Calculated properties

Li4TiCO6 [C2] was studied in MACE-MPA-0 (machine-learned potential), where its cell volume V (Z = 2) equals 250.2 Å³. ordered ZnS0.5Se0.5 [P3m1] was studied in PET-OMAD-S (machine-learned potential), where its cell volume V equals 83.06 Å³ and its number of atoms in the cell equals 4. Within DFT-PBEsol, CaPd2Al intermetallic [Pmmn] is found to have a cell volume V (Z = 2) of 156.4 Å³. Within SevenNet-0 (machine-learned potential), BaCdOS [P63mc] is found to have a cell volume V of 199.3 Å³ and a number of atoms in the cell of 8. TlInSe [P21/m] was studied in DFT-PBEsol, where its cell volume V equals 178.7 Å³, its number of formula units Z equals 2 and its volume per atom equals 29.79 Å³. NdRhIn5 intermetallic [P4/mmm] was studied in DFT-PBEsol, where its cell volume V (7 atoms) equals 160.0 Å³. CsPdPb4 [I4/mcm] was studied in DFT-r2SCAN, where its cell volume V (24 atoms) equals 862.6 Å³. NiWO4 [P2/c] was studied in r²SCAN+U, where its cell volume V equals 128.6 Å³ and its number of atoms in the cell equals 12.